First-principles data

MS-PBEl predicts that Ti$_{4}$GaSn (P-6m2) has a cell volume V of 102.9 Å³ and a number of formula units Z of 1.
r2SCAN gives BaMoS$_{3}$ (Pnma) a cell volume V (20 atoms) of 468.6 Å³.
r2SCAN predicts that Ga$_{4}$Al$_{3}$PAs$_{6}$ (R3m) has a cell volume V (hexagonal axes) of 943.1 Å³ and a number of atoms in the cell of 42.
PBEsol predicts that potassium nitrate (KNO$_{3}$) (R3m) has a cell volume V (hexagonal axes) of 228.3 Å³ and a number of formula units Z of 3.